DFT results

At the HSE06 level, MnPd₅ in P6̄2m, No. 189 (remark: not the ground state) shows a volume of the conventional unit cell of 90.73 Å³, a number of atoms in the cell of 6 and a volume per atom of 15.12 Å³.

According to r2SCAN, LaCoOs₃B₄ in P2, No. 3 has a volume of the conventional unit cell of 222.8 Å³, a number of atoms in the cell of 18 and a volume per atom of 12.38 Å³.

At the PBEsol level, Li₄Ta₃NbO₁₂ in Im3̄m, No. 229 shows a volume of the conventional unit cell of 481.7 Å³ and a number of formula units Z of 2.

At the MACE-MPA-0 (machine-learned potential) level, CoPdSn4 in P4/mmm shows a volume of the conventional unit cell (6 atoms) of 130.7 Å³.